Simulation summary

Compound	Symmetry	System	Method	Remark	Result	measured
CoAl	Pm-3m	on the lattice of IrAl	optB86b-vdW	without LO-TO splitting	top optical phonon 230 cm-1	-
NaDyPb₂ intermetallic	P4/mmm, tetragonal	-	DFT (r2SCAN)	4f levels left out	calculated band gap 0.00 eV	-
ordered Ga₀.₄Al₀.₆As	Imm2, orthorhombic	(100) face, 6.1 Å thick	DFT-PBE	-	surface ionization energy 5.22 eV	-
Sc₂PCl₂	R-3m, rhombohedral	-	r2SCAN+rVV10	-	volume 21.1 Å³/atom	-
Cs₃Pt₂Ge₂Cl	Cmcm, orthorhombic	-	r2SCAN+rVV10	-	states at Fermi level 0.19 per eV per atom	-
Pb2SnS2Se	I4/mmm	+1.5% biaxial strain in the (001) plane	DFT (LDA)	-	volume 25.5 Å³/atom	-
CdHgZn₂Te₄ (cadmium mercury zinc telluride)	I-4, tetragonal	under uniaxial strain of +1.5% in the [110] direction	HSE06@PBE	-	calculated smallest direct gap 1.280 eV	-
α-SnSe	Pnma, orthorhombic	sheet, 2L	rev-vdW-DF2	doubtful	cleavage energy 0.49 J/m2	-
EuCo₂Si₂ (europium cobalt silicide)	I4/mmm, tetragonal	-	DFT-PBE	-	shear modulus 82.7 GPa; Young's modulus 199 GPa	-
ThNi₈Si₄B	I4/mcm, tetragonal	-	DFT (r2SCAN)	-	density 8.27 g/cm³; cohesive energy 5.45 eV/atom; states at Fermi level 0.511 per eV per atom	-
ZrNI	C2/c	-	r2SCAN+D4	-	static permittivity 14.6	-
La₂CoGaO₆ (lanthanum cobalt gallium oxide)	P4/m, tetragonal	-	r2SCAN+U	-	volume 11.3 Å³/atom	-
Pb(N₃)Cl	P2₁/m, monoclinic	-	r2SCAN+rVV10	-	density 5.64 g/cm³; energy above competing phases 267 meV/atom; cohesive energy 3.96 eV/atom	-
SbBr3	Pnma	-	r2SCAN+rVV10	-	density 4.52 g/cm³; cohesive energy 2.47 eV/atom	SbBr3 (phase not stated): density = 4.35 g/cm³ (298 K), cohesive energy = 2.25 eV per atom (heats of formation)
CaCd₂P₂ (calcium cadmium phosphide)	C2/m, monoclinic	-	DFT-PBEsol	-	shear modulus (Hill average) 37.69 GPa; Young's modulus (Hill average) 94.44 GPa; Poisson's ratio (Hill average) 0.253; longitudinal speed of sound in a polycrystal 4.774 km/s; transverse speed of sound in a polycrystal 2.745 km/s; elastic Debye temperature 325.4 K	-
AcTiSi₃ (actinium titanium silicide)	P6₃/mmc, hexagonal	-	DFT (r2SCAN)	-	density 5.86 g/cm³; energy above competing phases 43 meV/atom; cohesive energy 5.08 eV/atom; states at Fermi level 0.30 per eV per atom	-
SnMoSe₄ (tin molybdenum selenide)	I-4, tetragonal	-	DFT (LDA)	without LO-TO splitting	top optical phonon 322 cm-1	-
HgO (mercury oxide)	P3₁12, trigonal	-	r2SCAN+D4	-	calculated least direct gap 1.98 eV	-
AlBP₂	R3m, rhombohedral	-	GW (G₀W₀@PBE)	-	calculated smallest direct gap 2.317 eV	-
Cu₆NiS₇ (copper nickel sulfide)	R3, rhombohedral	-	DFT (r2SCAN)	-	density 4.61 g/cm³; energy above competing phases 17 meV/atom; cohesive energy 3.78 eV/atom; states at Fermi level 0.73 per eV per atom	-
KCaBr₃ (potassium calcium bromide)	Pm-3m, cubic	-	DFT (r2SCAN)	-	volume 36.2 Å³/atom	-
BaAl₂TeI₆	P1, triclinic	-	DFT (r2SCAN)	-	energy of formation -1.14 eV/atom	-
Hg2SnBr6	P-1	-	r2SCAN+rVV10	-	net moment 0.00 μB/atom	-
zinc blende BeS	-	[111] axis strained by +2.4%, remaining dimensions unchanged	DFT (LDA)	-	hole mass (harmonic mean over directions) 0.456 m_e; energy relative to the unstrained cell 5.115 meV/atom; uniaxial stress, positive in tension 4.909 GPa	-
vacancy-ordered double perovskite Rb₂PtCl₆	Fm-3m, cubic	-	DFT-PBEsol	-	Poisson's ratio (Hill average) 0.260; longitudinal speed of sound in a polycrystal 2.468 km/s; transverse speed of sound in a polycrystal 1.405 km/s; elastic Debye temperature 155.2 K	-
Li6PdBr8	Immm	-	DFT (r2SCAN)	-	energy of formation -1.43 eV/atom	-
NbCu intermetallic	P6₃/mmc, hexagonal	-	PW91	doubtful	density of states within about 0.2 eV of the Fermi level 0.673 states/eV per atom	-
ordered As₂Te₀.₅Se₂.₅	P-1, triclinic	-	r2SCAN+rVV10	-	density 5.07 g/cm³; energy above competing phases -1 meV/atom; cohesive energy 2.94 eV/atom	-
ReRhPt intermetallic	I4mm, tetragonal	-	DFT (r2SCAN)	-	net moment 0.00 μB/atom	-
BiSbSe₂Te	R3m, rhombohedral	sheet, 2L	MACE-MPA-0+D3(BJ) (machine-learned potential)	-	cleavage energy 0.40 J/m2	-
Ta₃TiC₄ (tantalum titanium carbide)	P4/mmm, tetragonal	-	DFT-PBEsol	-	density of states within about 0.2 eV of the Fermi level 0.325 states/eV per atom	-
V3O7	Cc	-	r2SCAN+U	-	density 4.36 g/cm³	V3O7 (C2/c): density = 3.46 g/cm³ (single crystal, macroscopic density)